{"formula": "tetragonal Ba4GaIn", "sg": "#123", "xc": "r2SCAN+rVV10", "net spin moment [μB per atom]": 0.00}
{"formula": "triclinic Ca2Cr3O8", "sg": "#2", "xc": "r2SCAN+U", "single-axis rms displacement u_rms (Ca, 298 K) [Å]": 0.077, "single-axis rms displacement u_rms (Cr, 298 K) [Å]": 0.065, "single-axis rms displacement u_rms (O, 298 K) [Å]": 0.078}
{"formula": "mullite-type Al5BO9", "xc": "DFT-r2SCAN", "bulk modulus K [GPa]": 174, "expt.": "bulk modulus 148 GPa (ceramic, 99% dense)"}
{"formula": "orthorhombic Ca7CoN6", "sg": "#60", "xc": "DFT-r2SCAN", "Bader volume averaged over Ca sites [Å3]": 13.1, "Bader volume averaged over Co sites [Å3]": 9.6, "Bader volume averaged over N sites [Å3]": 19.0}
{"formula": "orthorhombic AlSc2Zn2", "sg": "#71", "xc": "DFT-r2SCAN", "V/N [Å³/atom]": 18.5}
{"formula": "monoclinic Cu4La3Rh2", "sg": "#12", "xc": "DFT-r2SCAN", "DOS(E_F) [per eV per atom]": 0.46}
{"formula": "tetragonal O2PbY2", "sg": "#139", "xc": "DFT-r2SCAN", "unscreened Drude plasma energy [eV]": 4.93, "minimum unscreened ħω_p over polarizations [eV]": 0.52, "lowest plasmon energy ħω_pl [eV]": 2.31, "width of the transparency window above the plasmon [eV]": 0.29, "solar absorptivity of the opaque material [%]": 44}
{"formula": "monoclinic LaN3Ni", "sg": "#12", "xc": "r2SCAN + spin-orbit coupling", "SOC-induced valence-band spin splitting [meV]": 0.00, "linear-in-k valence-band spin-splitting parameter [eV Å]": 0.00, "spin-orbit-induced spin splitting in the conduction band [meV]": 0.00, "spin-splitting coefficient α_CB [eV Å]": 0.00}
{"formula": "In3Al2BiSb4", "sg": "R3m", "xc": "HSE06+D3", "net spin moment [μB per atom]": 0.00}
{"formula": "ScYO2", "sg": "R-3m", "xc": "DFT-r2SCAN", "ΔE_f [eV atom⁻¹]": -3.08}
{"formula": "orthorhombic AcCu3", "sg": "#62", "case": "(010)-oriented surface", "xc": "r2SCAN+rVV10", "work function Φ [eV]": 3.56}
{"formula": "rhombohedral CrF6Mg", "sg": "#148", "xc": "MS-PBEl", "average DOS within approximately ±0.2 eV of the Fermi level [states/eV per atom]": 0.837, "spin polarisation near the Fermi level [%]": 100, "largest atomic spin magnetic moment [Bohr magnetons]": 1.990}
{"formula": "C12H15Cl3", "sg": "P-1", "xc": "r2SCAN+rVV10 shifted to the HSE06 gap", "principal refractive index at 589 nm (28° from b)": 1.68, "index of refraction at 589 nm for light polarized 28° from the c-axis": 1.88, "principal refractive index at 589 nm (29° from a)": 1.89}
{"formula": "monoclinic NdS4TbTl2", "sg": "#10", "xc": "r2SCAN+rVV10", "hole effective mass perpendicular to the ab plane [m₀]": 0.21, "m_h* along b [m₀]": 0.53, "hole effective mass along [100] [m₀]": 0.54}
{"formula": "trigonal F6KLiNp", "sg": "#163", "xc": "DFT-r2SCAN", "theoretical band gap [eV]": 2.03}
{"formula": "orthorhombic thallium formate (TlHCO2)", "sg": "#52", "case": "holes", "xc": "HSE06 + spin-orbit coupling", "maximum PF/τ at 300 K [×10¹⁰ W/(m K² s)]": 9.2, "maximum PF/τ at 600 K [×10¹⁰ W/(m K² s)]": 19, "maximum PF/τ at 900 K [×10¹⁰ W/(m K² s)]": 25}
{"formula": "orthorhombic Ag2Ga9Sr3", "sg": "#71", "xc": "DFT-r2SCAN", "V/N [Å³/atom]": 20.8}
{"formula": "ScNaSSe", "sg": "R3m", "xc": "DFT-PBEsol", "remark": "doubtful: the cell is unstable against strain in DFT", "elastic constant C11 [GPa]": 87.07, "elastic constant C12 [GPa]": 29.77, "elastic constant C13 [GPa]": 24.11, "elastic constant C33 [GPa]": 103.6, "elastic constant C44 [GPa]": -13.99}
{"formula": "monoclinic Al2Cu4La3", "sg": "#12", "xc": "DFT-r2SCAN", "stiffness coefficient c44 [GPa]": 38.8, "stiffness coefficient c55 [GPa]": 20.3, "stiffness coefficient c66 [GPa]": 24.8, "stiffness coefficient c15 [GPa]": -7.9, "stiffness coefficient c25 [GPa]": -0.4, "stiffness coefficient c35 [GPa]": -0.9}
{"formula": "trigonal MgO6SnTe", "sg": "#163", "xc": "DFT-r2SCAN", "single-axis rms displacement u_rms (Mg, 298 K) [Å]": 0.069, "single-axis rms displacement u_rms (Sn, 298 K) [Å]": 0.053, "single-axis rms displacement u_rms (Te, 298 K) [Å]": 0.048, "single-axis rms displacement u_rms (O, 298 K) [Å]": 0.069}
{"formula": "tetragonal BeSb2Si", "sg": "#122", "xc": "GW (G0W0@r2SCAN)", "theoretical E_g^dir [eV]": 1.50, "quasiparticle renormalization factor Z at the VBM": 0.78, "Z_CBM": 0.79, "theoretical band gap including spin-orbit coupling [eV]": 0.92, "theoretical lowest direct bandgap including spin-orbit interaction [eV]": 1.31}
{"formula": "tetragonal B2CoV2", "sg": "#127", "xc": "DFT-r2SCAN", "interband ε_2 at 3 eV": 21, "interband ε_2 at 5 eV": 9.9}
{"formula": "monoclinic AlCoNiSi2", "sg": "#13", "xc": "SevenNet-0 (machine-learned potential)", "ΔE_f [eV atom⁻¹]": -0.52}
{"formula": "monoclinic Ba2Cu4Zn5", "sg": "#12", "xc": "DFT-r2SCAN", "real part of the dielectric constant at a wavelength of 633 nm": -12, "dielectric loss factor ε″ at 633 nm wavelength": 14}